Calculated properties

[r2SCAN with HSE06 band edges] YCuW2O8 (P-1), F on O's site, site 2i at 0.49 0.27 0.07, in the growth that favours it most: ΔH_f (E_F = E_VBM + E_g/2) = 1.52 eV
[r2SCAN+rVV10 with HSE06 band edges] GeSb2Se4 (R-3m, #166), point defect V_Sb, under the most favorable growth conditions for the defect (remark: Its formation energy is below zero at every Fermi level, so either the crystal takes up this defect in bulk, or a competing phase that would limit it isn't listed): ΔH_f (E_F = E_VBM + E_g/2) = -0.92 eV
[r2SCAN with HSE06 band edges] β-Ga2O3, point defect F_i, under the most favorable growth conditions for the defect: ΔH_f (E_F = E_VBM + E_g/2) = 2.88 eV
[r2SCAN with HSE06 band edges] Bi2La4O9 (P1, #1), point defect V_O, 1a site (0.17, 0.6, 0.58), most favorable growth conditions for the defect: ΔH_f (E_F = E_VBM + E_g/2) = 0.77 eV
[r2SCAN+rVV10 with HSE06 band edges] KNdS2 (R-3m, #166), point defect N_S, under the most favorable growth conditions for the defect (remark: further charges may be stable): ΔH_f (E_F = E_VBM + E_g/2) = 1.41 eV
[r2SCAN with HSE06 band edges] Hf3N4 (C2/m, #12), point defect H_i, under the most favorable growth conditions for the defect: ΔH_f (E_F = E_VBM + E_g/2) = 0.16 eV
[r2SCAN with HSE06 band edges] CdCu2GeS3Se (Cm, #8), point defect V_Cd, under the most favorable growth conditions for the defect (remark: further charges may be stable): ΔH_f (E_F = E_VBM + E_g/2) = 1.06 eV
[r2SCAN with HSE06 band edges] O6ScY3 (R-3, #148), point defect Y_Sc, 3b (0 0 0.5), allowed μ_i giving the lowest defect E_form: ΔH_f (E_F = E_VBM + E_g/2) = 0.05 eV
[r2SCAN with HSE06 band edges] zinc-blende GaAs (F-43m), Ga on As's site, in the growth that favours it most (remark: further charges may be stable): ΔH_f (E_F = E_VBM + E_g/2) = 1.27 eV
[r2SCAN with HSE06 band edges] Cu3PSe4 (I-42m, #121), point defect O_Se, under the most favorable growth conditions for the defect: ΔH_f (E_F = E_VBM + E_g/2) = 1.07 eV
[r2SCAN+rVV10 with HSE06 band edges] AgBaLaSSe2 (Cmcm, #63), point defect N_Se, under the most favorable growth conditions for the defect (remark: further charges may be stable): ΔH_f (E_F = E_VBM + E_g/2) = 3.50 eV
[r2SCAN with HSE06 band edges] Hf3O8Ti (P-1, #2), point defect O_i, under the most favorable growth conditions for the defect: ΔH_f (E_F = E_VBM + E_g/2) = 2.72 eV
[r2SCAN with HSE06 band edges] M'-type O4TaY, point defect Y_Ta, under the most favorable growth conditions for the defect (remark: further charges may be stable): ΔH_f (E_F = E_VBM + E_g/2) = 0.50 eV
[r2SCAN with HSE06 band edges] Bi10Mo3O24 (C2), N on O's site, site 4c at 0.18 0.14 0.84, in the growth that favours it most (remark: further charges may be stable): ΔH_f (E_F = E_VBM + E_g/2) = 2.38 eV
[r2SCAN+rVV10 with HSE06 band edges] Cd4STe3 (Pmn2_1, #31), point defect F_Te, 2a site (0, 0.16, 0.62), most favorable growth conditions for the defect: ΔH_f (E_F = E_VBM + E_g/2) = 1.19 eV
[r2SCAN with HSE06 band edges] stannite CuZn2InS4 (I-42m), Mg on In's site, in the growth that favours it most (remark: further charges may be stable): ΔH_f (E_F = E_VBM + E_g/2) = 0.23 eV
[r2SCAN with HSE06 band edges] wurtzite AlN, point defect Au_Al, under the most favorable growth conditions for the defect: ΔH_f (E_F = E_VBM + E_g/2) = 5.88 eV
[r2SCAN with HSE06 band edges] AgGaS2 (Pna2_1, #33), point defect S_i, under the most favorable growth conditions for the defect: ΔH_f (E_F = E_VBM + E_g/2) = 1.51 eV
[r2SCAN+rVV10 with HSE06 band edges] C14H11LiO4 (P-1, #2), point defect Cl_O, 2i site at (0.34, 0.28, 0.1), in equilibrium with the host's decomposition products: ΔH_f (E_F = E_VBM + E_g/2) = 2.21 eV
[r2SCAN with HSE06 band edges] AgGaS3Zn (Cm, #8), point defect Ga_Zn, under the most favorable growth conditions for the defect: ΔH_f (E_F = E_VBM + E_g/2) = 0.31 eV
[r2SCAN+rVV10 with HSE06 band edges] CsHgLiTe2 (I-4m2, #119), point defect V_Hg, under the most favorable growth conditions for the defect (remark: further charges may be stable): ΔH_f (E_F = E_VBM + E_g/2) = 1.07 eV
[r2SCAN with HSE06 band edges] MgO4Te (P2/c, #13), point defect H_i, chemical potentials set by the host's decomposition products (remark: further charges may be stable): ΔH_f (E_F = E_VBM + E_g/2) = -0.16 eV
[r2SCAN with HSE06 band edges] CaGa2S4 (Fddd, #70), point defect V_S, Wyckoff position 32h (0.0, 0.25, 0.67), at the chemical potential limit most favourable to the defect (remark: further charges may be stable): ΔH_f (E_F = E_VBM + E_g/2) = 1.90 eV
[r2SCAN with HSE06 band edges] BiRuSe (P2_1/c, #14), point defect P_Se, under the most favorable growth conditions for the defect: ΔH_f (E_F = E_VBM + E_g/2) = 0.72 eV
[r2SCAN with HSE06 band edges] GeMg2O4 (Imma, #74), point defect Al_Ge, under the most favorable growth conditions for the defect (remark: further charges may be stable): ΔH_f (E_F = E_VBM + E_g/2) = 0.76 eV
[r2SCAN with HSE06 band edges] MgSnN2 (Pna21), C on N's site, site 4a at 0.08 0.62 0.38, in equilibrium with the phases into which the crystal would decompose: ΔH_f (E_F = E_VBM + E_g/2) = 4.27 eV
[r2SCAN with HSE06 band edges] O7S3Si2Y4 (I4_1/amd, #141), point defect H_i, under the most favorable growth conditions for the defect: ΔH_f (E_F = E_VBM + E_g/2) = 1.21 eV
[r2SCAN with HSE06 band edges] ZnSnAsP (I212121), Al on Sn's site, in the growth that favours it most: ΔH_f (E_F = E_VBM + E_g/2) = 0.17 eV
[r2SCAN with HSE06 band edges] IMoO6Rb (Pna2_1, #33), point defect V_O, 4a site at x = 0.06, y = 0.52, z = 0.97, in equilibrium with the competing phases the host would decompose into (remark: further charges may be stable): ΔH_f (E_F = E_VBM + E_g/2) = 1.14 eV
[r2SCAN with HSE06 band edges] cubic BP, point defect Ge_B, under the most favorable growth conditions for the defect (remark: further charges may be stable): ΔH_f (E_F = E_VBM + E_g/2) = 1.84 eV
[r2SCAN with HSE06 band edges] CMgN2 (R-3m, #166), point defect Ce_Mg, under the most favorable growth conditions for the defect: ΔH_f (E_F = E_VBM + E_g/2) = 1.77 eV
[r2SCAN with HSE06 band edges] β-N4Si3, point defect Bi_Si, under the most favorable growth conditions for the defect: ΔH_f (E_F = E_VBM + E_g/2) = 5.95 eV